glassy Zr-Si-Hf-O (cation ratio Zr:Si:Hf = 51:35:14) / r²SCAN+rVV10 (remark: a learned potential made the glass) / average Hf Born effective charge Z* 4.88 e / average O Born effective charge Z* -2.21 e / average Si Born effective charge Z* 3.55 e / average Zr Born effective charge Z* 4.96 e
glassy Si21.5O54.8Na23.7 / r²SCAN+rVV10 (remark: a learned potential made the glass; the cells have voids) / average Na Born effective charge Z* 1.04 e / average O Born effective charge Z* -1.58 e / average Si Born effective charge Z* 2.87 e
glassy indium hafnium zinc oxide (In0.66Hf0.28Zn0.06O1.61) / r²SCAN+rVV10 (remark: a learned potential made the glass) / average Hf Born effective charge Z* 4.85 e / average In Born effective charge Z* 3.31 e / average O Born effective charge Z* -2.29 e / average Zn Born effective charge Z* 2.20 e
glassy Si-H-O (19 at.% H and 10 at.% O, balance Si, mass density 2.207 g cm⁻³) / r²SCAN+rVV10 (remark: a learned potential made the glass) / average H Born effective charge Z* -0.57 e / average O Born effective charge Z* -2.44 e / average Si Born effective charge Z* 0.50 e
glassy zirconium niobium oxide (Zr0.61Nb0.39O2.195) / r²SCAN+rVV10 (remark: a learned potential made the glass) / average Nb Born effective charge Z* 5.84 e / average O Born effective charge Z* -2.56 e / average Zr Born effective charge Z* 5.41 e
glassy silicon barium oxide (Si0.66Ba0.34O1.66) / r²SCAN+rVV10 (remark: a learned potential made the glass) / average Ba Born effective charge Z* 2.61 e / average O Born effective charge Z* -1.77 e / average Si Born effective charge Z* 3.12 e
glassy silicon magnesium oxide (Si0.53Mg0.47O1.53) / r²SCAN+rVV10 (remark: a learned potential made the glass) / average Mg Born effective charge Z* 2.03 e / average O Born effective charge Z* -1.69 e / average Si Born effective charge Z* 3.06 e
amorphous Ge29Sb20Se51 / r²SCAN+rVV10 (remark: a learned potential made the glass) / average Ge Born effective charge Z* 2.08 e / average Sb Born effective charge Z* 1.92 e / average Se Born effective charge Z* -1.82 e
amorphous Al80Sc12La8 oxide / r²SCAN+rVV10 (remark: a learned potential made the glass) / average Al Born effective charge Z* 2.73 e / average La Born effective charge Z* 3.93 e / average O Born effective charge Z* -1.95 e / average Sc Born effective charge Z* 3.48 e
amorphous La49Hf31Al20 oxide / r²SCAN+rVV10 (remark: a learned potential made the glass) / average Al Born effective charge Z* 2.75 e / average Hf Born effective charge Z* 4.68 e / average La Born effective charge Z* 4.13 e / average O Born effective charge Z* -2.44 e
glassy SiBON (23 at.% Si, 18.8 at.% B, 26.2 at.% O and 32 at.% N) / r²SCAN+rVV10 (remark: a learned potential made the glass) / average B Born effective charge Z* 2.04 e / average N Born effective charge Z* -2.08 e / average O Born effective charge Z* -1.79 e / average Si Born effective charge Z* 3.25 e
glassy SiAlBON (27.2 at.% Si, 10.4 at.% Al, 2.4 at.% B, 33 at.% O and 27 at.% N) / r²SCAN+rVV10 (remark: a learned potential made the glass) / average Al Born effective charge Z* 2.75 e / average B Born effective charge Z* 2.00 e / average N Born effective charge Z* -2.19 e / average O Born effective charge Z* -1.86 e / average Si Born effective charge Z* 3.19 e
glassy niobium silicon oxide (Nb0.87Si0.13O2.435) / r²SCAN+rVV10 (remark: a learned potential made the glass; the cells have voids) / average Nb Born effective charge Z* 6.03 e / average O Born effective charge Z* -2.37 e / average Si Born effective charge Z* 4.10 e
glassy SiLaBON (27.2 at.% Si, 10.4 at.% La, 2.4 at.% B, 33 at.% O and 27 at.% N) / r²SCAN+rVV10 (remark: a learned potential made the glass) / average B Born effective charge Z* 1.90 e / average La Born effective charge Z* 4.01 e / average N Born effective charge Z* -2.40 e / average O Born effective charge Z* -2.08 e / average Si Born effective charge Z* 3.16 e
amorphous Hf54Nb24Zr22 oxide / r²SCAN+rVV10 (remark: a learned potential made the glass) / average Hf Born effective charge Z* 5.16 e / average Nb Born effective charge Z* 5.92 e / average O Born effective charge Z* -2.52 e / average Zr Born effective charge Z* 5.26 e
amorphous B60H40 at 1.435 g/cm³ / r²SCAN+rVV10 (remark: a learned potential made the glass) / average B Born effective charge Z* 0.12 e / average H Born effective charge Z* -0.17 e
glassy Si0.495C0.505:H (7 at.% H, mass density 2.672 g cm⁻³) / r²SCAN+rVV10 (remark: a learned potential made the glass) / average C Born effective charge Z* -2.53 e / average H Born effective charge Z* -0.32 e / average Si Born effective charge Z* 2.63 e
glassy zinc tin aluminum oxide (Zn0.6Sn0.32Al0.08O1.36) / r²SCAN+rVV10 (remark: a learned potential made the glass) / average Al Born effective charge Z* 2.79 e / average O Born effective charge Z* -2.03 e / average Sn Born effective charge Z* 3.95 e / average Zn Born effective charge Z* 2.14 e
glassy IZO (In:Zn = 87:13) / r²SCAN+rVV10 (remark: a learned potential made the glass) / average In Born effective charge Z* 3.24 e / average O Born effective charge Z* -2.17 e / average Zn Born effective charge Z* 2.16 e
amorphous Ta16Zr15La5Te64 oxide / r²SCAN+rVV10 (remark: a learned potential made the glass) / average La Born effective charge Z* 4.48 e / average O Born effective charge Z* -2.30 e / average Ta Born effective charge Z* 6.23 e / average Te Born effective charge Z* 4.11 e / average Zr Born effective charge Z* 5.43 e
amorphous Si78Mg22 oxynitride with 78% N / r²SCAN+rVV10 (remark: a learned potential made the glass) / average Mg Born effective charge Z* 2.15 e / average N Born effective charge Z* -2.38 e / average O Born effective charge Z* -2.04 e / average Si Born effective charge Z* 3.18 e
amorphous Si53Ba31B16 oxynitride with 38% N / r²SCAN+rVV10 (remark: a learned potential made the glass) / average B Born effective charge Z* 1.75 e / average Ba Born effective charge Z* 2.67 e / average N Born effective charge Z* -2.18 e / average O Born effective charge Z* -1.91 e / average Si Born effective charge Z* 3.04 e
glassy hafnium aluminum oxide (Hf0.92Al0.08O1.96) / r²SCAN+rVV10 (remark: a learned potential made the glass) / average Al Born effective charge Z* 3.17 e / average Hf Born effective charge Z* 4.95 e / average O Born effective charge Z* -2.45 e
glassy zirconium bismuth titanium oxide (Zr0.51Bi0.3Ti0.19O1.85) / r²SCAN+rVV10 (remark: a learned potential made the glass) / average Bi Born effective charge Z* 4.26 e / average O Born effective charge Z* -2.65 e / average Ti Born effective charge Z* 4.89 e / average Zr Born effective charge Z* 5.31 e